Computed values

Br4 Hg1 Tc1 (space group P-1) by r²SCAN+rVV10 -> depth of the monolayer valence band maximum below the vacuum level 5.43 eV, monolayer EA 4.48 eV, layer thickness z_max − z_min from atomic coordinates 4.21 Å, centre-to-centre layer separation in the crystal 6.74 Å, min. interlayer contact length 3.60 Å